Calculated properties

r²SCAN predicts that Pt2Cu5Au2 [C2/m] has a permittivity at 633 nm (ε1) of -9.7 and a permittivity at 633 nm (ε2) of 16.